CdZnSe2 (I-42d), neutral Se monovacancy, in the selenium-rich limit
functional: r²SCAN+rVV10
formation energy without structural relaxation: 4.25 eV
net moment change: 0.0 μB

WGe2 (I4/mmm), neutral W monovacancy, in the tungsten-rich limit
functional: DFT (r2SCAN)
formation energy without structural relaxation: 1.42 eV
net moment change: 0.0 μB

K3PtH5 (P4/mbm), neutral K monovacancy, Wyckoff position 4h (0.18, 0.68, 0.5), in the K-rich limit
functional: DFT (r2SCAN)
formation energy without structural relaxation: 3.73 eV

Fr2BeH4 (Pnma), neutral H vacancy, site 4c at 0.42 0.25 0.6, H-rich
functional: DFT (r2SCAN)
formation energy without structural relaxation: 1.46 eV
net moment change: 1 μB

orthorhombic Fe3B (Pnma), neutral B vacancy, B-rich
functional: DFT (r2SCAN)
formation energy without structural relaxation: 1.98 eV
net moment change: 0.8 μB

Zr2MnPd (P4/mmm), neutral Zr monovacancy, in the zirconium-rich limit
functional: DFT (r2SCAN)
formation energy without structural relaxation: 2.64 eV
net moment change: 3.2 μB

TiCu4 (Pnma), neutral Cu vacancy, site 4c at 0.17 0.25 0.7, Cu-rich
functional: DFT (r2SCAN)
formation energy without structural relaxation: 1.27 eV
net moment change: 0.0 μB

Li2NbF6 (P-31m), neutral Li monovacancy, in the lithium-rich limit
functional: DFT (r2SCAN)
formation energy without structural relaxation: 3.30 eV

Au3In (Pmmn), neutral Au monovacancy, 4e site (0.25, 0.0, 0.67), under Au-rich conditions
functional: DFT (r2SCAN)
formation energy without structural relaxation: 0.41 eV

D019 WCo3 (P63/mmc), neutral Co vacancy, Co-rich
functional: DFT (r2SCAN)
formation energy without structural relaxation: 2.15 eV
net moment change: 0.9 μB

Nb3AlC2 (P63/mmc), neutral Nb vacancy, site 4f at 1/3 2/3 0.13, Nb-rich
functional: DFT (r2SCAN)
formation energy without structural relaxation: 4.61 eV
net moment change: 0.0 μB

stannite Cu2HgSnS4, neutral Cu monovacancy, in the copper-rich limit
functional: DFT (r2SCAN)
formation energy without structural relaxation: 0.91 eV
net moment change: 0.0 μB